DFT-PBEsol gives AlZn2Hf5 (#139) a volume of the conventional unit cell (Z = 2) of 296.5 Å³.
DFT-PBEsol gives Li6AsO5I (#216) a volume of the conventional unit cell of 622.2 Å³ and a number of formula units Z of 4.
DFT (LDA) gives Mo2MgO4 (#227) a volume of the conventional unit cell of 604.4 Å³ and a number of atoms in the cell of 56.
DFT-r2SCAN gives LiMgPdGe (F-43m) a volume of the conventional unit cell (16 atoms) of 239.2 Å³.
DFT-PBEsol gives CuPbSiP3 (Cm) a volume of the conventional unit cell (Z = 4) of 493.1 Å³ and a volume per atom of 20.55 Å³.
SevenNet-l3i5 (machine-learned potential) gives RuHfSr2O6 (#123) a volume of the conventional unit cell (10 atoms) of 133.9 Å³.
DFT-r2SCAN predicts that Zn5Ir6Al (Immm) has a volume of the conventional unit cell (24 atoms) of 324.1 Å³.
DFT-HSE06 predicts that Cu2CdSiS4 (Pmn21) has a volume of the conventional unit cell of 311.8 Å³ and a number of formula units Z of 2.
DFT-r2SCAN gives ZrHf2CN2 (#164) a volume of the conventional unit cell (6 atoms) of 72.03 Å³.
DFT-r2SCAN gives SrNiSb (I41md) a volume of the conventional unit cell (12 atoms) of 298.2 Å³ and a volume per atom of 24.85 Å³.
DFT-r2SCAN predicts that AuBa (#194) has a volume of the conventional unit cell (4 atoms) of 139.3 Å³.
DFT-PBEsol gives Sc3PtO (Pm-3m) a volume of the conventional unit cell (5 atoms) of 78.27 Å³.
DFT-r2SCAN predicts that Sn2AgCa3 (#123) has a volume of the conventional unit cell (6 atoms) of 162.1 Å³ and a volume per atom of 27.02 Å³.
PBEsol+D3 gives Cl3F (#36) a volume of the conventional unit cell of 339.1 Å³ and a number of atoms in the cell of 16.
DFT-r2SCAN gives trivanadium heptoxide (#139) a volume of the conventional unit cell of 694.8 Å³ and a number of formula units Z of 6.
DFT-r2SCAN predicts that Ga3PAs2 (Cc) has a volume of the conventional unit cell (24 atoms) of 524.4 Å³ and a volume per atom of 21.85 Å³.
r2SCAN+rVV10 gives CaY3 (P-6m2) a volume of the conventional unit cell (4 atoms) of 139.4 Å³.
DFT-HSE06 predicts that Mg2SnIrSbO8 (C2) has a volume of the conventional unit cell of 308.1 Å³ and a number of atoms in the cell of 26.
revTPSS predicts that Sr2CN2F2 (#164) has a volume of the conventional unit cell (Z = 1) of 119.6 Å³.
DFT-PBEsol predicts that AuTi3 (#123) has a volume of the conventional unit cell of 65.77 Å³ and a number of formula units Z of 1.
r2SCAN+D3(BJ)-ATM predicts that tetragonal double perovskite barium yttrium tantalate has a volume of the conventional unit cell of 299.9 Å³ and a number of atoms in the cell of 20.
r2SCAN+D3 predicts that theta-copper dialuminide (#140) has a volume of the conventional unit cell (12 atoms) of 169.4 Å³.
rVV10 predicts that PtBr2ClI (#12) has a volume of the conventional unit cell (Z = 4) of 551.9 Å³ and a volume per atom of 27.60 Å³.
r2SCAN+rVV10 gives ScMgKCl6 (#163) a volume of the conventional unit cell (Z = 2) of 486.5 Å³.
DFT-r2SCAN gives Sn4Pt2CaBa (#38) a volume of the conventional unit cell of 408.3 Å³, a number of formula units Z of 2 and a volume per atom of 25.52 Å³.
DFT-r2SCAN gives Nb3O7Cl (#62) a volume of the conventional unit cell (44 atoms) of 657.4 Å³.
DFT-PBEsol gives Nb3Si2 (P4/mbm) a volume of the conventional unit cell (Z = 2) of 156.1 Å³.
SOGGA predicts that TiZrBi (I4/mmm) has a volume of the conventional unit cell (12 atoms) of 256.2 Å³ and a volume per atom of 21.35 Å³.
MACE-MPA-0 (machine-learned potential) predicts that AuNb2 (#129) has a volume of the conventional unit cell of 107.9 Å³, a number of atoms in the cell of 6 and a volume per atom of 17.99 Å³.
PET-OMAD-S (machine-learned potential) predicts that WC-type tantalum carbide has a volume of the conventional unit cell of 22.63 Å³ and a number of formula units Z of 1.
DFT-PBEsol gives TiNa2Rb2Te4 (#21) a volume of the conventional unit cell of 714.3 Å³ and a number of formula units Z of 2.
PBE+U gives Co2PdF6 (#64) a volume of the conventional unit cell (Z = 4) of 450.4 Å³.